| Crystal | Symmetry | Theory | Result |
|---|---|---|---|
| trigonal FeBiSbO6 | P312 | r2SCAN+U | Fe spin moment magnitude (with SOC) 3.89 μB; total spin magnetic moment with spin-orbit coupling 4.28 μB per formula unit |
| rhombohedral PaFeNi2O6 | R3 | r2SCAN+U | Ni spin moment magnitude (with SOC) 1.65 μB; Fe spin moment magnitude (with SOC) 3.99 μB; total spin magnetic moment with spin-orbit coupling 4.99 μB per formula unit |
| monoclinic VPb3Br2Cl6 | C2/m | r2SCAN+U+rVV10 | V spin moment magnitude (with SOC) 2.50 μB |
| tetragonal GaIr5Ti2B2 | P4/mbm | r²SCAN | Ti spin moment magnitude (with SOC) 0.34 μB |